DFT results

At the r²SCAN level, SrMoON2 (Pmc21) shows a Mo quadrupolar coupling magnitude of 9.03 MHz, a highest ν_NQR(Mo) of 2.65 MHz, a Vzz(O) of 2.76 ×10²¹ V/m², an O quadrupolar asymmetry parameter ηQ of 0.74, an O quadrupolar coupling magnitude of 1.71 MHz and a highest ν_NQR(O) of 0.473 MHz.

At the r²SCAN level, TiSbP3O12 (R3c) shows a Sb quadrupolar coupling magnitude of 10.3 MHz, a highest ν_NQR(Sb) of 3.09 MHz, a Vzz(P) of -2.45 ×10²¹ V/m² and a P quadrupolar asymmetry parameter ηQ of 0.55.

At the r²SCAN level, Ba2CaPt2 (P4/mbm) shows a Ca quadrupolar coupling magnitude of 2.15 MHz and a highest ν_NQR(Ca) of 0.461 MHz.

According to r2SCAN+U, Zn2CuTeO6 (P21/c) has a Zn quadrupolar coupling magnitude of 11.0 MHz, a highest ν_NQR(Zn) of 3.13 MHz, a Vzz(Te) of -5.61 ×10²¹ V/m² and a Te quadrupolar asymmetry parameter ηQ of 0.93.

According to r²SCAN, HoCuGe (P63/mmc) has a Ge quadrupolar coupling magnitude of 2.85 MHz and a highest ν_NQR(Ge) of 0.476 MHz.

At the r²SCAN level, Ga2CuPt8 (C2/m) shows a Ga quadrupolar coupling magnitude of 22.4 MHz and a highest ν_NQR(Ga) of 11.4 MHz.

At the r2SCAN+rVV10 level, NH4Sb(PO4)F·H2O (P-1) shows a Sb quadrupolar coupling magnitude of 381 MHz, a highest ν_NQR(Sb) of 114 MHz, a Vzz(P) of 0.62 ×10²¹ V/m², a P quadrupolar asymmetry parameter ηQ of 0.17, a Vzz(F) of 12.6 ×10²¹ V/m² and a F quadrupolar asymmetry parameter ηQ of 0.09.

According to r²SCAN, CoNiAs2 (P-3m1) has a Ni quadrupolar coupling magnitude of 7.83 MHz, a highest ν_NQR(Ni) of 3.91 MHz, a Vzz(As) of 5.90 ×10²¹ V/m², an As quadrupolar asymmetry parameter ηQ of 0.06, an As quadrupolar coupling magnitude of 44.4 MHz and a highest ν_NQR(As) of 22.2 MHz.

According to r²SCAN, Al2CoSr (Cmcm) has a Co quadrupolar coupling magnitude of 37.5 MHz, a highest ν_NQR(Co) of 8.03 MHz, a Vzz(Al) of 3.22 ×10²¹ V/m², an Al quadrupolar asymmetry parameter ηQ of 0.01, an Al quadrupolar coupling magnitude of 11.4 MHz and a highest ν_NQR(Al) of 3.42 MHz.

At the r²SCAN level, rubidium hydroxide (RbOH) (P21/m) shows an O quadrupolar coupling magnitude of 9.11 MHz, a highest ν_NQR(O) of 2.73 MHz, a Vzz(H) of 4.74 ×10²¹ V/m², a H quadrupolar asymmetry parameter ηQ of 0.02, a H quadrupolar coupling magnitude of 0.327 MHz and a highest ν_NQR(H) of 0.247 MHz.

According to r2SCAN+rVV10, Y5NiBi2 (Pnma) has a Bi quadrupolar coupling magnitude of 143 MHz and a highest ν_NQR(Bi) of 22.7 MHz.

According to r²SCAN, LuScO3 (Pnma) has a Sc quadrupolar coupling magnitude of 12.3 MHz and a highest ν_NQR(Sc) of 2.50 MHz.

At the r²SCAN level, Sc2HfZn3 (P-3m1) shows a Hf quadrupolar coupling magnitude of 483 MHz and a highest ν_NQR(Hf) of 103 MHz.

According to r2SCAN+rVV10, Bi2BaAs2 (R-3m) has a Bi quadrupolar coupling magnitude of 478 MHz, a highest ν_NQR(Bi) of 79.7 MHz, a Vzz(As) of -17.3 ×10²¹ V/m², an As quadrupolar asymmetry parameter ηQ of 0.00, an As quadrupolar coupling magnitude of 130 MHz and a highest ν_NQR(As) of 64.9 MHz.

At the r²SCAN level, AlBe3Ta2 (P63/mmc) shows a Be quadrupolar coupling magnitude of 0.336 MHz, a highest ν_NQR(Be) of 0.170 MHz, a Vzz(Al) of 2.48 ×10²¹ V/m², an Al quadrupolar asymmetry parameter ηQ of 0.00, an Al quadrupolar coupling magnitude of 8.79 MHz and a highest ν_NQR(Al) of 2.64 MHz.

According to r²SCAN, Ga2Ti6N (I4/mmm) has a N quadrupolar coupling magnitude of 0.051 MHz and a highest ν_NQR(N) of 0.038 MHz.

At the r²SCAN level, Na2TaNbSe4 (P-6m2) shows a Ta quadrupolar coupling magnitude of 716 MHz, a highest ν_NQR(Ta) of 153 MHz, a Vzz(Nb) of -3.90 ×10²¹ V/m², a Nb quadrupolar asymmetry parameter ηQ of 0.00, a Nb quadrupolar coupling magnitude of 30.2 MHz and a highest ν_NQR(Nb) of 5.03 MHz.

According to r²SCAN, Ti3CrS6 (R-3) has a S quadrupolar coupling magnitude of 4.85 MHz and a highest ν_NQR(S) of 2.56 MHz.

At the r2SCAN+U level, Mn4Be3Ge3O12S (P-43n) shows a Mn quadrupolar coupling magnitude of 12.5 MHz, a highest ν_NQR(Mn) of 3.74 MHz, a Vzz(Ge) of 0.52 ×10²¹ V/m², a Ge quadrupolar asymmetry parameter ηQ of 0.00, a Ge quadrupolar coupling magnitude of 2.45 MHz and a highest ν_NQR(Ge) of 0.408 MHz.

According to r²SCAN, RuCa2BaO5 (Immm) has a Ca quadrupolar coupling magnitude of 2.40 MHz, a highest ν_NQR(Ca) of 0.478 MHz, a Vzz(Ru) of -10.3 ×10²¹ V/m², a Ru quadrupolar asymmetry parameter ηQ of 0.39, a Ru quadrupolar coupling magnitude of 114 MHz and a highest ν_NQR(Ru) of 33.4 MHz.

According to r²SCAN, Sn2Ni3As2 (R-3m) has an As quadrupolar coupling magnitude of 113 MHz and a highest ν_NQR(As) of 56.5 MHz.

According to r²SCAN, PdCu2Zn4 (I4/mmm) has a Cu quadrupolar coupling magnitude of 10.1 MHz, a highest ν_NQR(Cu) of 5.06 MHz, a Vzz(Zn) of 5.92 ×10²¹ V/m², a Zn quadrupolar asymmetry parameter ηQ of 0.45, a Zn quadrupolar coupling magnitude of 17.5 MHz and a highest ν_NQR(Zn) of 5.05 MHz.

At the r²SCAN level, Au3K5Rb2O2 (I4/mmm) shows an O quadrupolar coupling magnitude of 0.239 MHz and a highest ν_NQR(O) of 0.072 MHz.

According to r²SCAN, CdPdEu (Pnma) has a Pd quadrupolar coupling magnitude of 117 MHz, a highest ν_NQR(Pd) of 31.9 MHz, a Vzz(Cd) of -3.79 ×10²¹ V/m² and a Cd quadrupolar asymmetry parameter ηQ of 0.05.

At the r²SCAN level, Ga3Ca2Sr (Cmmm) shows a Ca quadrupolar coupling magnitude of 0.325 MHz and a highest ν_NQR(Ca) of 0.070 MHz.

At the r2SCAN+rVV10 level, CuBiCaSe3 (P21/m) shows a Bi quadrupolar coupling magnitude of 135 MHz, a highest ν_NQR(Bi) of 22.2 MHz, a Vzz(Cu) of 2.15 ×10²¹ V/m², a Cu quadrupolar asymmetry parameter ηQ of 0.21, a Cu quadrupolar coupling magnitude of 11.5 MHz and a highest ν_NQR(Cu) of 5.77 MHz.

According to r²SCAN, RuLa (Pnma) has a Ru quadrupolar coupling magnitude of 49.3 MHz and a highest ν_NQR(Ru) of 14.7 MHz.

At the r²SCAN level, TiNbMnCo (P4mm) shows a Nb quadrupolar coupling magnitude of 19.2 MHz, a highest ν_NQR(Nb) of 3.19 MHz, a Vzz(Mn) of 0.63 ×10²¹ V/m², a Mn quadrupolar asymmetry parameter ηQ of 0.00, a Mn quadrupolar coupling magnitude of 5.04 MHz and a highest ν_NQR(Mn) of 1.51 MHz.

According to r²SCAN, Mn2As3 (R-3c) has an As quadrupolar coupling magnitude of 104 MHz and a highest ν_NQR(As) of 53.2 MHz.

According to r²SCAN, Zr2GaAl2 (Fdd2) has a Ga quadrupolar coupling magnitude of 25.6 MHz, a highest ν_NQR(Ga) of 14.6 MHz, a Vzz(Al) of 2.74 ×10²¹ V/m², an Al quadrupolar asymmetry parameter ηQ of 0.45, an Al quadrupolar coupling magnitude of 9.73 MHz and a highest ν_NQR(Al) of 2.81 MHz.

At the r²SCAN level, Nb2Sr2O5N (P4/mmm) shows a N quadrupolar coupling magnitude of 1.88 MHz and a highest ν_NQR(N) of 1.41 MHz.

At the r2SCAN+rVV10 level, Cs2TeBr4Cl2 (I4/mmm) shows a Cl quadrupolar coupling magnitude of 32.1 MHz and a highest ν_NQR(Cl) of 16.0 MHz.